Calculated properties

Ca16Cu31LaO64 (space group P-1, no. 2) by r2SCAN+U => unit-cell volume 1245 Å³, number of formula units Z 1
beta-ditantalum hydride by r²SCAN => unit-cell volume 77.34 Å³, number of formula units Z 2
Bi2InSr (space group P4/nmm, no. 129) by r2SCAN+rVV10 => unit-cell volume (Z = 2) 254.2 Å³, volume per atom 31.77 Å³
alunite (Al3H6KO14S2) by vdW-DF2 => unit-cell volume (hexagonal axes) 774.5 Å³, number of atoms in the cell 78, volume per atom 9.930 Å³
Al2BrI (space group C2/m, no. 12) by rVV10 => unit-cell volume 573.5 Å³, number of atoms in the cell 16
CaGeO3 (calcium metagermanate) (space group I4/mcm, no. 140) by rigid-ion Morse (force field) => unit-cell volume 209.7 Å³, number of atoms in the cell 20
Be2Cd2MgTe5 (space group I-4m2, no. 119) by vdW-DF3-opt2 => unit-cell volume (Z = 2) 586.1 Å³, volume per atom 29.30 Å³
Ag2AlInMgSr (space group C2/m, no. 12) by r²SCAN => unit-cell volume (24 atoms) 568.1 Å³
C2CrHf (space group I41/amd, no. 141) by PBEsol => unit-cell volume (Z = 4) 166.4 Å³
In3LaPd2RhY2 (space group Amm2, no. 38) by PBEsol => unit-cell volume 389.9 Å³, number of atoms in the cell 18
CdS3Zn2 (space group Imm2, no. 44) by Stillinger-Weber (force field) => unit-cell volume (12 atoms) 256.0 Å³
AuGaO2 (space group P63/mmc, no. 194) by HSE06 => unit-cell volume 96.32 Å³, number of atoms in the cell 8
H6KMg2Na (space group Pmma, no. 51) by PBEsol => unit-cell volume (20 atoms) 238.4 Å³
C10H8As3O6Nb (space group C2) by rVV10 => unit-cell volume 763.7 Å³, number of atoms in the cell 56
Bi5Ru3 (space group P21/m, no. 11) by r2SCAN+rVV10 => unit-cell volume (16 atoms) 453.1 Å³
BiLiSe2 (space group P-3m1, no. 164) by r2SCAN+rVV10 => unit-cell volume 96.16 Å³, number of atoms in the cell 4, volume per atom 24.04 Å³
As6In7N (space group R3m, no. 160) by PET-OMat-S (machine-learned potential) => unit-cell volume (hexagonal axes, 42 atoms) 1161 Å³
Ca2CoCuO4 (space group Cmmm, no. 65) by r2SCAN+rVV10 (remark: doubtful) => unit-cell volume 188.2 Å³, number of atoms in the cell 16
Na2CN2 (disodium cyanamide) (space group Pa-3, no. 205) by r²SCAN => unit-cell volume 297.2 Å³, number of atoms in the cell 20
GeO6PbSb (space group P-31c, no. 163) by r²SCAN => unit-cell volume (Z = 2) 227.5 Å³
Cr4Mo (space group R-3m) by r²SCAN => unit-cell volume (hexagonal axes) 183.8 Å³, number of formula units Z 3
Bi2La4Sb2ScZr3 (space group C2, no. 5) by PBEsol => unit-cell volume 667.5 Å³, number of formula units Z 2
P8ThY3 (space group Pm, no. 6) by PBEsol => unit-cell volume 227.4 Å³, number of atoms in the cell 12
InN4ScY2 (space group I-4m2, no. 119) by r²SCAN => unit-cell volume 214.4 Å³, number of formula units Z 2, volume per atom 13.40 Å³
MoS3TaTe (space group P3m1, no. 156) by r2SCAN+D3(BJ) => unit-cell volume (Z = 1) 122.1 Å³
AgCo6Cu4Ni (space group Cm, no. 8) by HSE06 => unit-cell volume (Z = 2) 301.9 Å³, volume per atom 12.58 Å³
BCaRu2Si2 (space group P4/mmm, no. 123) by r²SCAN => unit-cell volume 89.64 Å³, number of formula units Z 1
N7Sc8 (space group Fm-3m, no. 225) by r²SCAN => unit-cell volume (60 atoms) 730.8 Å³
GeLa6S2Te3 (space group C2/m, no. 12) by r²SCAN => unit-cell volume (24 atoms) 738.2 Å³, volume per atom 30.76 Å³
tetragonal silicon disulfide (space group I-42d, no. 122) by PBE => unit-cell volume 278.3 Å³, number of atoms in the cell 12
CoRu2Sb (space group Fm-3m, no. 225) by r2SCAN-L => unit-cell volume 233.9 Å³, number of atoms in the cell 16
A15 GaNb3 by PBE => unit-cell volume 138.8 Å³, number of atoms in the cell 8